First-principles data

Formula, Symmetry, Functional, Density of states within about 0.2 eV of the Fermi energy [states/eV per atom]
ZrV₂N, P4/nmm, DFT (LDA), 0.805